Task: estimate the DFT-HSE06 result for Zr2NbRuN4 [Pmm2].
Answer: formation energy from the elements -1.02 eV per atom

Q: What does HSE06 + spin-orbit coupling give for the Ge–Si0.40625Ge0.5Sn0.09375 heterointerface grown on Ge(001)?
A: The calculated band gap of Ge is 0.716 eV.

Q: What does DFT-r2SCAN give for SrIr4Ge2 [P42/mnm]?
A: The bulk modulus B is 188 GPa.

Q: What does HSEsol give for a neutral Sn-site vacancy (VSn) (site 2 of 3) in Sr2Zn5Sn3 [P4mm] (cell size N_atoms = 30)?
A: The near-Fermi-level density of states (DOS, window half-width ≈ 0.4 eV) is 0.277 states/eV per atom.

Q: What does r2SCAN+rVV10 give for Tl2Au2PuSe4 [C2/m]?
A: The energy above the hull (EAH) is 67 meV per atom, the cohesive energy per atom is 3.67 eV per atom, the ρ_calc is 9.81 g/cc and the formation energy per atom including spin-orbit coupling is -0.654 eV per atom.

Task: estimate the DFT-r2SCAN result for Ti8Rh [I4/mmm].
Answer: ρ_calc 5.452 g/cc, mean NN distance 2.726 angstrom, lattice parameter a 9.831 angstrom, unit-cell parameter c 3.062 angstrom and average nearest-neighbor distance at the 14-coordinate Ti site 2.966 angstrom

Task: estimate the DFT-r2SCAN result for Sc3O2N [Immm].
Answer: unscreened Drude plasma energy 6.07 eV, minimum Drude plasma frequency over polarization directions 5.24 eV, ħω of the lowest plasmon 3.08 eV, extent of the optically clear region above the plasmon energy 1.20 eV, plasmonic quality factor −ε1/ε2 at 633 nm 4.2 and solar absorptance of an opaque sample 20 %

In the lab, unstrained CaO (Fm-3m) shows a band gap of 6.9 eV (direct, optical).
Q: What does DFT (LDA) give for CaO [P63/mmc] (+0.75% biaxial strain in the (0001) plane)?
A: The calculated band-gap energy is 2.96 eV.

Q: What does DFT-r2SCAN give for La2Zn4Ga3Si [P-4m2]?
A: The C11 is 130 GPa, the C12 is 42.1 GPa, the C13 is 63.4 GPa, the C33 is 127 GPa and the C66 is 49.6 GPa.

Q: What does DFT-r2SCAN give for HfSb [Cmcm]?
A: The interband contribution to ε2 at 0.5 eV is 32, the interband contribution to ε2 at 0.75 eV is 26, the interband contribution to ε2 at 1 eV is 23, the interband contribution to ε2 at 1.25 eV is 23, the interband contribution to ε2 at 1.5 eV is 22 and the interband contribution to ε2 at 2 eV is 20.

Task: estimate the r2SCAN+rVV10 result for a RbMnF3(111)/Al5C3N(0001) stack.
Answer: interface separation energy 1.01 J m⁻², shortest nearest-neighbor distance across the interface 1.75 angstrom and interface dipole 1.41 eV

Task: estimate the r2SCAN with HSE06 band edges result for interstitial Ti in Al4TiO8 [C2/m] (in the growth that favours it most) (remark: further charges may be stable).
Answer: charge-state +3 formation energy (EF at the VB maximum) -8.73 eV